Task: estimate the r²SCAN result for Mg5In4Ga2 (Pbam).
Answer: mean Bader basin volume (Mg) 7.9 Å³, mean Bader basin volume (In) 34.1 Å³ and mean Bader basin volume (Ga) 32.0 Å³

Q: What does r2SCANh give for TiPoO4 (Pnna)?
A: The computed band gap is 3.70 eV.

Task: estimate the r2SCAN+rVV10 result for C54 TiGe2(111) (Fddd).
Answer: work function 4.47 eV

Q: What does r²SCAN give for CuPdScO4 (Imma)?
A: The bulk over shear modulus is 3.20, the longitudinal sound speed is 6.31 km/s, the transverse sound speed is 2.97 km/s, the mean sound speed is 3.34 km/s, the Debye temperature is 441 K and the minimum lattice thermal conductivity is 1.3 W/(m K).

Task: estimate the HSE result for a Lu_Hf-Li_i pair in monoclinic HfO2 (P21/c) (remark: shallow levels aren't counted).
Answer: highest stable charge 1 e

Q: What does HSE give for electrons in DyMoB4 (Pbam)?
A: The Seebeck coefficient at 300 K (doping 1e+18 per cm³) is -556 μV/K, the Seebeck coefficient at 300 K (doping 1e+19 per cm³) is -360 μV/K, the Seebeck coefficient at 300 K (doping 1e+20 per cm³) is -182 μV/K and the Seebeck coefficient at 300 K (doping 1e+21 per cm³) is -63 μV/K.

Q: What does r2SCAN+rVV10 give for MgSe (P63/m)?
A: The nearest neighbours (Mg–Se) is 2.53 Å.

Q: What does r²SCAN give for Y4Ag2GaAl (R-3m)?
A: The interband ε2 (0.5 eV) is 39, the interband ε2 (0.75 eV) is 42, the interband ε2 (1 eV) is 19, the interband ε2 (1.25 eV) is 23, the interband ε2 (1.5 eV) is 23 and the interband ε2 (2 eV) is 15.

Task: estimate the r²SCAN result for Sc2MnGe2 (P4/mbm).
Answer: states at the Fermi level 0.41 per eV per atom

Task: estimate the r²SCAN result for AgScMnCl6 (P312).
Answer: lowest optical phonon at the zone centre (negative if imaginary) 43.65 cm⁻¹

Q: What does r²SCAN give for TiNb2Ga (P4/mmm)?
A: The states at the Fermi level is 0.99 per eV per atom.

Task: estimate the r2SCAN+rVV10 result for a self-trapped hole (STH) in GeAsSe (C2/m) (remark: no self-trapped carrier was found).
Answer: trapping energy 0.00 eV

Task: estimate the r2SCAN+rVV10 with HSE06 band edges result for a SrWO4 (001)/BiOF (001) stack.
Answer: valence offset (film less substrate) -0.43 eV

Task: estimate the HSE06 with spin–orbit coupling result for n-type conduction in Ba2S3 (I41md).
Answer: Seebeck coefficient at 900 K (doping 1e+18 per cm³) -763 μV/K, Seebeck coefficient at 900 K (doping 1e+19 per cm³) -564 μV/K, Seebeck coefficient at 900 K (doping 1e+20 per cm³) -365 μV/K and Seebeck coefficient at 900 K (doping 1e+21 per cm³) -163 μV/K

Q: What does r²SCAN give for ScZrNS (R3m)?
A: The absorption of a small sphere in water (400 to 700 nm) is 24 μm²/μm³ and the absorption of a small sphere in water (700 to 1350 nm) is 6.2 μm²/μm³.

Task: estimate the r2SCAN+rVV10 result for Tl2TeOF4 (Cmcm).
Answer: mean Bader charge (Tl) 0.88 e, mean Bader charge (Te) 2.57 e, mean Bader charge (O) -1.20 e and mean Bader charge (F) -0.78 e

Task: estimate the r²SCAN result for In15Bi (P-6m2).
Answer: mean Bader charge (In) 0.02 e and mean Bader charge (Bi) -0.29 e

Task: estimate the r2SCAN with HSE06 band edges result for V_Y in YCoO3 (Pnma) (chemical potentials set by the host's decomposition products) (remark: further charges may be stable).
Answer: formation energy with Fermi level at valence band top (charge +1) 1.99 eV and formation energy with Fermi level at valence band top (charge -3) 10.09 eV

Task: estimate the r²SCAN result for CaRu2P2 (I4/mmm).
Answer: percent change of axes for 1 percent of volume (a) 0.11 and percent change of axes for 1 percent of volume (c) 0.78

Q: What does r2SCAN+rVV10 give for Nd2GeBr2 (P-3m1)?
A: The density is 5.52 g/cm³ and the energy above competing phases is -11 meV/atom.

Task: estimate the PET-MAD-S 1.6 (machine-learned potential) result for Hf2CoN (Cmcm) (uniaxial ε_[010] = -2.4%, ε_⊥ = 0) (remark: without LO-TO splitting).
Answer: top optical phonon 521 cm-1

Q: What does r²SCAN give for vanadium on the molybdenum site in Ta3W2Mo (P3m1) (substituted fraction x = 1/6)?
A: The lattice constant a is 4.577 Å, the lattice constant c is 5.523 Å, the mean distance from the doped site to its 8 nearest neighbours is 2.781 Å and the change in volume per atom is -0.265 %.

Q: What does r²SCAN give for La2Mg4NiPt (Amm2)?
A: The unscreened plasma energy of free electrons is 3.15 eV, the least unscreened plasma energy over polarisations is 2.16 eV, the lowest plasmon is 11.31 eV, the plasmonic quality −ε1/ε2 at 633 nm is 0.19, the sunlight absorbed by an opaque piece is 39 % and the daylight through a 10 nm film is 22 %.

Q: What does r²SCAN give for YAc3P2N6 (P-3m1)?
A: The distance to the next valence band is 0.39 eV.

Task: estimate the r²SCAN result for La2Pt6Si (C2/m).
Answer: mean Bader charge (La) 1.66 e, mean Bader charge (Pt) -0.76 e and mean Bader charge (Si) 1.25 e

Q: What does r²SCAN give for CsZn4As3 (P4/mmm)?
A: The electrons per atom (filled shells, Cs 5p) is 6.0, the band centre from the valence band top (filled shells, Cs 5p) is -9.43 eV, the electrons per atom (filled shells, Zn 3d) is 10, the band centre from the valence band top (filled shells, Zn 3d) is -7.50 eV, the electrons per atom (filled shells, As 4s) is 1.8 and the band centre from the valence band top (filled shells, As 4s) is -10.88 eV.

Task: estimate the r²SCAN result for InP3O9 (Cc).
Answer: bulk over shear modulus 1.40, longitudinal sound speed 5.37 km/s, transverse sound speed 3.25 km/s, mean sound speed 3.59 km/s, Debye temperature 451 K and minimum lattice thermal conductivity 1.2 W/(m K)

Q: What does r²SCAN give for Cu2MnSnSe2S2 (C2)?
A: The electrons per atom (filled shells, Sn 5p) is 2.0, the electrons per atom (filled shells, Se 4p) is 4.8, the band centre from the valence band top (filled shells, Se 4p) is -3.58 eV, the electrons per atom (filled shells, S 3p) is 4.8 and the band centre from the valence band top (filled shells, S 3p) is -4.17 eV.

Q: What does r2SCAN+rVV10 give for Ta2C (01−11) (anti-CdI2 type) covered by In (101)?
A: The work of separation is 2.21 J/m², the work of adhesion (at most twice the metal's surface energy) is 1.03 J/m², the contact angle is 0 degrees and the spacing is 2.28 Å.

Task: estimate the r²SCAN result for Rb7NaBe2O6 (P-1).
Answer: volume 19.2 Å³/atom

Q: What does ωB97X give for C14N2H6SeS (P1) (P = 3 GPa)?
A: The computed band gap is 6.61 eV.

Q: What does r2SCAN+rVV10 with HSE06 band edges give for a BP (110)/LaRhO3 (100) stack?
A: The valence offset (film less substrate) is 1.44 eV and the conduction offset (film less substrate) is 1.24 eV.